DFT results

| crystal | symmetry | case | theory | surface energy [J/m2] |
|---|---|---|---|---|
| Nb2Sn2O7(010) surface | C2/m, #12 | outermost layer Sn, subsurface 2 O | r²SCAN | 0.17 |